Lu1.25Gd0.75O3 in Ia-3, random alloy by HSE => calculated bandgap energy 5.2 eV
Hf3Co4Ge4 in #12, hafnium-site tungsten (6-fold site), 1 in every 9 substituted by optB88-vdW (remark: doubtful: it includes the strain energy of another functional's geometry) => substitution energy 2.8 eV
Fd-3m LaNi2(100) on P-3m1 Sb2Te(0001) by r2SCAN+rVV10 => minimum atom–atom distance between film and substrate 2.48 Å, work function of the film minus that of the substrate -1.55 eV
P63/m Nb3Te4(10-10) on I-42d AgGaTe2(110) by r2SCAN+rVV10 with HSE06 band edges (remark: this method failed a lab check: a barrier's change between two metals on one substrate) => electron injection barrier 0.80 eV, hole injection barrier 0.26 eV
ScTlPo2 in #166 by r2SCAN+rVV10 => EFG V_zz (Po) 8.44 ×10²¹ V/m², asymmetry parameter η of the Po EFG tensor 0.00
V3WRe in I4mm by r²SCAN => shear modulus μ 98 GPa, Young modulus 262 GPa
YZrW4 in #216 by r²SCAN => partial DOS of Y 4d states at E_F per eV and Y atom 0.57, partial DOS of Zr 4d states at E_F per eV and Zr atom 0.95, partial DOS of W 5d states at E_F per eV and W atom 0.52
Hf2VN3 in #71 by BEEF-vdW => magnetization M 0.3 μB per atom
MgCdSeS in I41md by vdW-DF2 => heat of formation -1.0 eV atom⁻¹
DyReB4 in #55 by r²SCAN => bulk modulus B 242 GPa
Y2MnCo2 in #71 by r²SCAN => volumetric mass density 6.18 g/cm³, formation energy with respect to competing phases 57 meV per atom, cohesion energy 4.27 eV atom⁻¹, DOS at the Fermi level 0.50 per eV per atom
La5In2Ge in Pbam by r²SCAN => interband ε_2 at 3 eV 12, interband ε_2 at 5 eV 6.1
Ba7PS5 in Cmcm by r2SCAN+rVV10 => magnetization M 0.1 μB per atom
La2Pd4GaSn3 in P-4m2 by r²SCAN => first-neighbor distance r(Pd–Ga) 2.62 Å, first-neighbor distance r(Pd–Sn) 2.62 Å, first-neighbor distance r(La–Ga) 3.47 Å
BiAsTeSe2 in #160 by r2SCAN+rVV10 => volumetric mass density 6.81 g/cm³, formation energy with respect to competing phases 10 meV per atom, cohesion energy 2.94 eV atom⁻¹
2H-molybdenum diselenide, p-type transport by HSE06 with spin–orbit coupling => S at carrier concentration 1e+18 cm⁻³ and T = 900 K 646 μV/K, S at carrier concentration 1e+19 cm⁻³ and T = 900 K 451 μV/K, S at carrier concentration 1e+20 cm⁻³ and T = 900 K 263 μV/K, S at carrier concentration 1e+21 cm⁻³ and T = 900 K 118 μV/K